Computed values

orthorhombic ZnHgBeTe3 (Imm2)
functional: r2SCAN
volume: 28.6 Å³/atom

triclinic AgBSe2 (P-1), valence-band holes
functional: HSE06 + SOC
Seebeck coefficient S at T = 600 K and doping concentration 1e+18 cm⁻³: 620 μV/K
Seebeck coefficient S at T = 600 K and doping concentration 1e+19 cm⁻³: 422 μV/K
Seebeck coefficient S at T = 600 K and doping concentration 1e+20 cm⁻³: 233 μV/K
Seebeck coefficient S at T = 600 K and doping concentration 1e+21 cm⁻³: 83 μV/K

rhombohedral WIn6O12 (R-3)
functional: r2SCAN
ω_max: 821 1/cm
centroid of the phonon DOS: 335 1/cm
Debye temperature θD from the average phonon frequency: 642 K
widest phononic band gap: 110 1/cm
zero-point energy: 62.3 meV/atom
specific heat capacity at constant volume cV (T = 298 K): 0.349 J/(g K)

layered hexagonal MoMgN2
functional: r2SCAN
bulk modulus B: 264 GPa

Li2BaGeTe4 (I-42m)
functional: r2SCAN
bulk modulus B: 27 GPa

pyrochlore-type lanthanum zirconium oxide, substitutional nitrogen impurity at the oxygen site (N_O), at (0.42, 0.12, 0.12), Wyckoff 48f, defect E_form minimized over allowed chemical potentials
functional: r2SCAN with HSE06 band edges
defect formation enthalpy with the Fermi energy at midgap: 1.30 eV

monoclinic EuKPS4 (P2_1/m)
functional: r2SCAN+rVV10 shifted to the HSE06 gap
refractive index at 589 nm at 32° to the c axis: 2.15
refractive index for 589 nm light polarised at an angle of 14° to the a-axis: 2.27
refractive index nb at 589 nm: 2.29

tetragonal CuCaO2 (P4/mmm)
functional: BLYP
lowest optical phonon frequency at Γ (imaginary shown as negative): -50.07 1/cm